Calculated properties

r²SCAN gives Hf2N2S (space group P63/mmc) (at 600 K) a frequency ω at which the normalized cumulative κ_L reaches 50% of 82 cm⁻¹ and a frequency ω at which the normalized cumulative κ_L reaches 90% of 193 cm⁻¹.

r2SCAN+rVV10 predicts that K2CuNbS4 (space group Fddd) (evaluated at temperature T = 300 K) has a frequency ω at which the normalized cumulative κ_L reaches 50% of 44 cm⁻¹ and a frequency ω at which the normalized cumulative κ_L reaches 90% of 168 cm⁻¹.

r²SCAN gives CrRh3 (space group Pm-3m) (at 300 K) a frequency ω at which the normalized cumulative κ_L reaches 50% of 127 cm⁻¹ and a frequency ω at which the normalized cumulative κ_L reaches 90% of 184 cm⁻¹.

r²SCAN gives KBa3NbO6 (space group R-3c) (evaluated at temperature T = 600 K) a frequency ω at which the normalized cumulative κ_L reaches 50% of 44 cm⁻¹ and a frequency ω at which the normalized cumulative κ_L reaches 90% of 188 cm⁻¹.

r2SCAN+rVV10 gives Na3Ca3AlSb4 (space group P6_3mc) (evaluated at temperature T = 300 K) a frequency ω at which the normalized cumulative κ_L reaches 50% of 27 cm⁻¹ and a frequency ω at which the normalized cumulative κ_L reaches 90% of 79 cm⁻¹.

r²SCAN gives A15 Nb3Ir (evaluated at temperature T = 600 K) a frequency ω at which the normalized cumulative κ_L reaches 50% of 102 cm⁻¹ and a frequency ω at which the normalized cumulative κ_L reaches 90% of 205 cm⁻¹.

r²SCAN gives LiInGeO4 (space group Pnma) (at 300 K) a frequency ω at which the normalized cumulative κ_L reaches 50% of 53 cm⁻¹ and a frequency ω at which the normalized cumulative κ_L reaches 90% of 135 cm⁻¹.

r²SCAN gives Sr2Cu(PO4)2 (space group C2/m) (evaluated at temperature T = 300 K) a frequency ω at which the normalized cumulative κ_L reaches 50% of 61 cm⁻¹ and a frequency ω at which the normalized cumulative κ_L reaches 90% of 196 cm⁻¹.

r2SCAN+rVV10 predicts that CsYbS2 (space group R-3m) (evaluated at temperature T = 300 K) has a frequency ω at which the normalized cumulative κ_L reaches 50% of 60 cm⁻¹ and a frequency ω at which the normalized cumulative κ_L reaches 90% of 99 cm⁻¹.

r²SCAN gives PrV2O6(IO3) (space group Pbcm) (at 600 K) a frequency ω at which the normalized cumulative κ_L reaches 50% of 71 cm⁻¹ and a frequency ω at which the normalized cumulative κ_L reaches 90% of 558 cm⁻¹.

r2SCAN+rVV10 predicts that In4As3P (space group Pmm2) (at 600 K) has a frequency ω at which the normalized cumulative κ_L reaches 50% of 34 cm⁻¹ and a frequency ω at which the normalized cumulative κ_L reaches 90% of 71 cm⁻¹.

r²SCAN gives K2ZrGe2O7 (space group C2/c) (at 600 K) a frequency ω at which the normalized cumulative κ_L reaches 50% of 59 cm⁻¹ and a frequency ω at which the normalized cumulative κ_L reaches 90% of 304 cm⁻¹.

r²SCAN gives Ca3NF3 (space group Pm-3m) (evaluated at temperature T = 300 K) a frequency ω at which the normalized cumulative κ_L reaches 50% of 88 cm⁻¹ and a frequency ω at which the normalized cumulative κ_L reaches 90% of 211 cm⁻¹.

r²SCAN predicts that L12 Pt3In (space group Pm-3m) (at 300 K) has a frequency ω at which the normalized cumulative κ_L reaches 50% of 54 cm⁻¹ and a frequency ω at which the normalized cumulative κ_L reaches 90% of 120 cm⁻¹.

r2SCAN+U predicts that CaTi2O4 (space group Cmcm) (evaluated at temperature T = 300 K) has a frequency ω at which the normalized cumulative κ_L reaches 50% of 104 cm⁻¹ and a frequency ω at which the normalized cumulative κ_L reaches 90% of 280 cm⁻¹.

r2SCAN+U gives ZnNi9O10 (space group P-1) (evaluated at temperature T = 600 K) a frequency ω at which the normalized cumulative κ_L reaches 50% of 84 cm⁻¹ and a frequency ω at which the normalized cumulative κ_L reaches 90% of 252 cm⁻¹.

r²SCAN gives Ca6HfO8 (space group Fm-3m) (evaluated at temperature T = 600 K) a frequency ω at which the normalized cumulative κ_L reaches 50% of 70 cm⁻¹ and a frequency ω at which the normalized cumulative κ_L reaches 90% of 217 cm⁻¹.

r²SCAN gives BaNd2Sc2O7 (space group P4_2/mnm) (evaluated at temperature T = 600 K) a frequency ω at which the normalized cumulative κ_L reaches 50% of 51 cm⁻¹ and a frequency ω at which the normalized cumulative κ_L reaches 90% of 242 cm⁻¹.

r2SCAN+U gives Y3MoO6 (space group R-3) (evaluated at temperature T = 300 K) a frequency ω at which the normalized cumulative κ_L reaches 50% of 66 cm⁻¹ and a frequency ω at which the normalized cumulative κ_L reaches 90% of 160 cm⁻¹.

r2SCAN+U gives Na2Co(SeO4)2·2H2O (space group P-1) (at 300 K) a frequency ω at which the normalized cumulative κ_L reaches 50% of 56 cm⁻¹ and a frequency ω at which the normalized cumulative κ_L reaches 90% of 152 cm⁻¹.

r²SCAN predicts that Y4O4S3 (space group Amm2) (at 600 K) has a frequency ω at which the normalized cumulative κ_L reaches 50% of 73 cm⁻¹ and a frequency ω at which the normalized cumulative κ_L reaches 90% of 352 cm⁻¹.

r²SCAN gives Mn2CoGe (space group Imm2) (at 600 K) a frequency ω at which the normalized cumulative κ_L reaches 50% of 99 cm⁻¹ and a frequency ω at which the normalized cumulative κ_L reaches 90% of 201 cm⁻¹.

r²SCAN predicts that TiGeO4 (space group I-4m2) (evaluated at temperature T = 300 K) has a frequency ω at which the normalized cumulative κ_L reaches 50% of 99 cm⁻¹ and a frequency ω at which the normalized cumulative κ_L reaches 90% of 293 cm⁻¹.

r²SCAN gives Na4Ga3Ge3O12I (space group P-43n) (at 300 K) a frequency ω at which the normalized cumulative κ_L reaches 50% of 33 cm⁻¹ and a frequency ω at which the normalized cumulative κ_L reaches 90% of 120 cm⁻¹.